First-principles data

## CoNi$_4$Cu (No. 8)
EAM (force field) results
cell volume V: 134.1 Å³
number of atoms in the cell: 12

## CdZn$_2$SeTe$_2$ (No. 8)
PET-OMat-S (machine-learned potential) results
unit cell volume: 354.2 Å³
number of formula units Z: 2

## Ta5SnB2 (I4/mcm)
r2SCAN results
cell volume V (32 atoms): 483.8 Å³

## In$_{11}$TiW$_{12}$O$_{48}$ (No. 65)
HSE06 results
volume of the conventional unit cell: 1714 Å³
number of atoms in the cell: 144
volume per atom: 11.90 Å³